First-principles data

Compound & Symmetry & Method & Remark & max. atomic moment [Bohr magnetons] & Spontaneous magnetization [T] & Spin polarization ratio at the Fermi energy (absolute value) [%] & Energy change from FM to the most stable non-FM ordering [meV per magnetic atom] \\
\hline
Cr2 Mo2 Te5 & P$\bar{1}$, triclinic & r2SCAN+rVV10 & the magnetic order is undecided & 3.53 & 0.35 & 32 & 0.0 \\
Ir1 Ni3 & I4/mmm, tetragonal & DFT-r2SCAN & - & 0.86 & 0.77 & 50 & 37 \\